Simulation summary

cubic Sn₄Au₄Zr₃ (space group P4̄3m, cubic) by r²SCAN => net magnetic moment 0.00 μB per formula unit